La2TiVS6 (P21/c) | r2SCAN and PBEsol+U | max. polar LO freq.: 372 cm^-1
BaSbF7 (P-1) | DFT-r2SCAN | max. polar LO freq.: 691 cm^-1
Sr5SeS4 (C2/m) | r2SCAN and r2SCAN+rVV10 | max. polar LO freq.: 282 cm^-1
Cu2ZrSe2S (C2/m) | DFT-r2SCAN | max. polar LO freq.: 339 cm^-1
KTe3O6F (R-3) | DFT-r2SCAN | max. polar LO freq.: 752 cm^-1
BeS (P63mc) | DFT-r2SCAN | max. polar LO freq.: 673 cm^-1
Er2Cu2O5 (Pna21) | r2SCAN and HSE06 | max. polar LO freq.: 647 cm^-1
Ag2AlBS4 (I-4) | DFT-r2SCAN | max. polar LO freq.: 635 cm^-1
ZnTiO3 (Cmc21) | DFT-r2SCAN | max. polar LO freq.: 812 cm^-1
Ca5SnTe6 (C2/m) | r2SCAN and r2SCAN+rVV10 | max. polar LO freq.: 221 cm^-1
ErSCl (Pmmn) | r2SCAN and r2SCAN+rVV10 | max. polar LO freq.: 358 cm^-1
KNaSi2O5 (P21/c) | DFT-r2SCAN | max. polar LO freq.: 1163 cm^-1